First-principles data

Task: estimate the GGA-PBE result for yttrium orthoscandate (YScO3) in P3m1.
Answer: conventional cell volume 62.99 Å³, number of formula units Z 1 and volume per atom 12.60 Å³